At the DFT (r2SCAN) level, a (001)-oriented surface of ScGaO3 (C2/c, no. 15) (10.6 Å thick film) shows a conduction band minimum below the vacuum level of 2.92 eV.
At the DFT (r2SCAN) level, Mn2Ga2Ge (C2/m, no. 12) shows a cell volume per atom of 15.7 Å^3/atom.
At the DFT (r2SCAN) level, Ni3Zn2Sb (P-3m1) shows a Drude plasma frequency of 6.03 eV, a v_F,rms of 6.43 ×10⁵ m/s, a ρλ of 8.94 ×10⁻¹⁶ Ω m², a minimum plasma frequency of 5.79 eV, a largest intraband plasma frequency of 6.14 eV and a figure of merit ρλ along the optimal transport axis of 8.57 ×10⁻¹⁶ Ω m².
According to DFT (r2SCAN), TiP2O7 (P21/c, no. 14) has a conduction-band effective mass of 4.30 mₑ.
At the DFT (r2SCAN) level, Sr3Ga2HfO8 (P-3m1, no. 164) shows a formation energy relative to the convex hull of 79 meV/atom, an E_coh of 5.76 eV atom⁻¹, a ρ of 5.87 g/cm³ and a DFT+SOC formation energy of -2.894 eV atom⁻¹.
According to r2SCAN+rVV10, the (010) surface of H5As3O10 (P-1) (ending in H over O and H, from the bulk band edges) has a conduction band minimum below the vacuum level of 3.47 eV.
At the DFT (r2SCAN) level, Mg2NiIrAs2 (Ibam, no. 72) shows a Ni 3d contribution to N(E_F) in states per eV per Ni atom of 0.57, an Ir 5d contribution to N(E_F) in states per eV per Ir atom of 0.47, an As 4s contribution to N(E_F) in states per eV per As atom of 0.028 and an As 4p contribution to N(E_F) in states per eV per As atom of 0.39.
At the DFT (r2SCAN) level, Pt2AuIn (Pmmm, no. 47) shows a number of 5d electrons per platinum atom in filled states of 9.1, a centre of gravity of the occupied Pt 5d states with respect to the Fermi energy of -3.06 eV, a number of 5d electrons per gold atom in filled states of 9.7, a centre of gravity of the occupied Au 5d states with respect to the Fermi energy of -4.40 eV, a number of 5s electrons per indium atom in filled states of 1.0 and a centre of gravity of the occupied In 5s states with respect to the Fermi energy of -7.13 eV.
According to r2SCAN with HSE06 band edges, a N self-interstitial in Mg3BN3 (P4/mmm, no. 123) (at the chemical potential limit most favorable to the defect) has a charge-state -2 formation energy (E_F at the VB maximum) of 3.81 eV and a charge-state -3 formation energy (E_F at the VB maximum) of 4.92 eV.
According to DFT (r2SCAN), Ba2AgO2I (R-3m) has a lowest optical phonon frequency at Γ (imaginary shown as negative) of 40.52 cm^-1, a direction-averaged lattice contribution to the thermal conductivity at 300 K of 3.686 W/(m K), a κ_L perpendicular to c at 300 K of 3.832 W/(m K), a κ_L,c(300 K) of 3.395 W/(m K) and an isotropic average of the lattice thermal conductivity tensor at 300 K in the absence of isotopic disorder of 3.700 W/(m K).
At the SevenNet-l3i5 (machine-learned potential) level, Ca2AuCu (Fm-3m) shows a shear modulus (VRH average) of 19.46 GPa, a polycrystalline Young's modulus (Hill) of 51.07 GPa, an elastic constant C11 of 67.74 GPa, an elastic constant C12 of 34.13 GPa, an elastic constant C44 of 21.46 GPa and a Poisson's ratio (Voigt–Reuss–Hill average) of 0.312.
According to r2SCAN+U, CaBiMnO5 (P21/c, no. 14) has a magnitude of the spin contribution to the manganese magnetic moment in the presence of SOC of 1.54 μ_B and a spin contribution to the total magnetic moment with SOC of 2.00 μB per formula unit.
According to r2SCAN+U, InMoO4 (Cmmm, no. 65) (calculated at 300 K) has a median mean free path of heat carriers of 20 nm, a median phonon group velocity (heat-carrying modes) of 3.7 km/s and a median heat-carrier lifetime of 5.1 ps.
At the DFT-PBEsol level, a (110)-oriented surface of RbTlS (C2/m, no. 12) (4.2 Å thick film) shows a surface energy σ of 0.18 J m⁻².
At the DFT (r2SCAN) level, Ca2Pd4Zn5 (Fmmm, no. 69) shows an average Bader volume per Ca atom of 14.3 Å^3, an average Bader volume per Pd atom of 22.4 Å^3 and an average Bader volume per Zn atom of 16.6 Å^3.
At the PBE0-1/3 level, MgCdO2 (P4/nmm) shows a computed electronic band gap of 3.58 eV.